Simulation summary

- Ag5 Ni1 Sn2 (#160): RPA@r2SCAN (remark: doubtful: it includes the strain energy of another functional's geometry) formation enthalpy 0.05 eV atom⁻¹
- BiVF6 (R-3): RPA@PBEsol (remark: doubtful: it includes the strain energy of another functional's geometry) formation enthalpy -2.67 eV atom⁻¹